First-principles data

Q: What does r2SCAN give for Pt₂Ag₅Au₅ [C2/m, #12]?
A: The reflectance at a wavelength of 450 nm is 54 %, the reflectance at a wavelength of 550 nm is 59 %, the reflectance at a wavelength of 633 nm is 65 % and the reflectance at a wavelength of 650 nm is 66 %.

Q: What does r2SCAN give for AgPd₃S₄ [P4₂/m, #84]?
A: The reflectance at a wavelength of 450 nm is 43 %, the reflectance at a wavelength of 550 nm is 41 %, the reflectance at a wavelength of 633 nm is 41 % and the reflectance at a wavelength of 650 nm is 40 %.

Task: estimate the r2SCAN result for SrCa₅Ag₆ [P2/m, #10].
Answer: reflectance at a wavelength of 450 nm 51 %, reflectance at a wavelength of 550 nm 64 %, reflectance at a wavelength of 633 nm 59 % and reflectance at a wavelength of 650 nm 56 %

Task: estimate the r2SCAN result for ZnSc₅S₈ [F-43m, #216].
Answer: reflectance at a wavelength of 450 nm 26 %, reflectance at a wavelength of 550 nm 20 %, reflectance at a wavelength of 633 nm 17 % and reflectance at a wavelength of 650 nm 17 %

Task: estimate the r2SCAN result for TiTa₃Ir₄ [P4/mmm, #123].
Answer: reflectance at a wavelength of 450 nm 56 %, reflectance at a wavelength of 550 nm 51 %, reflectance at a wavelength of 633 nm 47 % and reflectance at a wavelength of 650 nm 46 %

Task: estimate the r2SCAN result for YCu₁₁Zn [C2/m, #12].
Answer: reflectance at a wavelength of 450 nm 58 %, reflectance at a wavelength of 550 nm 61 %, reflectance at a wavelength of 633 nm 71 % and reflectance at a wavelength of 650 nm 74 %

Q: What does r2SCAN give for YV₆Sn₂Ge₄ [P6/mmm, #191]?
A: The reflectance at a wavelength of 450 nm is 44 %, the reflectance at a wavelength of 550 nm is 45 %, the reflectance at a wavelength of 633 nm is 47 % and the reflectance at a wavelength of 650 nm is 48 %.

Task: estimate the r2SCAN result for Rh₂CoGa [P4/mmm, #123].
Answer: reflectance at a wavelength of 450 nm 53 %, reflectance at a wavelength of 550 nm 53 %, reflectance at a wavelength of 633 nm 56 % and reflectance at a wavelength of 650 nm 57 %

Q: What does r2SCAN give for UHO [F-43m, #216]?
A: The reflectance at a wavelength of 450 nm is 19 %, the reflectance at a wavelength of 550 nm is 27 %, the reflectance at a wavelength of 633 nm is 22 % and the reflectance at a wavelength of 650 nm is 24 %.

Task: estimate the r2SCAN result for Au₂AsP₂ [C2/m, #12].
Answer: reflectance at a wavelength of 450 nm 46 %, reflectance at a wavelength of 550 nm 47 %, reflectance at a wavelength of 633 nm 46 % and reflectance at a wavelength of 650 nm 47 %

Q: What does r2SCAN give for La₂MgPd₄Sb₃ [P-4m2, #115]?
A: The reflectance at a wavelength of 450 nm is 42 %, the reflectance at a wavelength of 550 nm is 44 %, the reflectance at a wavelength of 633 nm is 45 % and the reflectance at a wavelength of 650 nm is 45 %.

Q: What does r2SCAN give for Zr₃Ir₂Zn [Pmma, #51]?
A: The reflectance at a wavelength of 450 nm is 50 %, the reflectance at a wavelength of 550 nm is 56 %, the reflectance at a wavelength of 633 nm is 58 % and the reflectance at a wavelength of 650 nm is 58 %.

Task: estimate the r2SCAN result for ScPd₄Al₃ [R-3m, #166].
Answer: reflectance at a wavelength of 450 nm 45 %, reflectance at a wavelength of 550 nm 50 %, reflectance at a wavelength of 633 nm 51 % and reflectance at a wavelength of 650 nm 51 %

Q: What does r2SCAN give for Mg4Pt2Ga3 [C2/m]?
A: The reflectance at a wavelength of 450 nm is 56 %, the reflectance at a wavelength of 550 nm is 63 %, the reflectance at a wavelength of 633 nm is 64 % and the reflectance at a wavelength of 650 nm is 64 %.

Task: estimate the r2SCAN+rVV10 result for TlPdSe [C2/m, #12].
Answer: reflectance at a wavelength of 450 nm 48 %, reflectance at a wavelength of 550 nm 49 %, reflectance at a wavelength of 633 nm 50 % and reflectance at a wavelength of 650 nm 50 %

Task: estimate the r2SCAN result for SrAgInSn₂ [I-4m2, #119].
Answer: reflectance at a wavelength of 450 nm 55 %, reflectance at a wavelength of 550 nm 60 %, reflectance at a wavelength of 633 nm 58 % and reflectance at a wavelength of 650 nm 56 %

Task: estimate the r2SCAN result for Mg₄PdPt₂Au [R-3m, #166].
Answer: reflectance at a wavelength of 450 nm 66 %, reflectance at a wavelength of 550 nm 66 %, reflectance at a wavelength of 633 nm 69 % and reflectance at a wavelength of 650 nm 71 %

Task: estimate the r2SCAN result for YScIr₄ [F-43m, #216].
Answer: reflectance at a wavelength of 450 nm 73 %, reflectance at a wavelength of 550 nm 68 %, reflectance at a wavelength of 633 nm 70 % and reflectance at a wavelength of 650 nm 68 %

Task: estimate the r2SCAN result for Mg₈CuZn₂ [C2/m, #12].
Answer: reflectance at a wavelength of 450 nm 85 %, reflectance at a wavelength of 550 nm 84 %, reflectance at a wavelength of 633 nm 82 % and reflectance at a wavelength of 650 nm 82 %

Q: What does r2SCAN give for TiIrAu [Cmcm, #63]?
A: The reflectance at a wavelength of 450 nm is 56 %, the reflectance at a wavelength of 550 nm is 57 %, the reflectance at a wavelength of 633 nm is 57 % and the reflectance at a wavelength of 650 nm is 57 %.

Q: What does r2SCAN give for Zr₁₂InSn₃ [P4/mmm, #123]?
A: The reflectance at a wavelength of 450 nm is 54 %, the reflectance at a wavelength of 550 nm is 50 %, the reflectance at a wavelength of 633 nm is 53 % and the reflectance at a wavelength of 650 nm is 55 %.

Q: What does r2SCAN give for Sr₂Au₆InAl [C2/m, #12]?
A: The reflectance at a wavelength of 450 nm is 64 %, the reflectance at a wavelength of 550 nm is 64 %, the reflectance at a wavelength of 633 nm is 66 % and the reflectance at a wavelength of 650 nm is 67 %.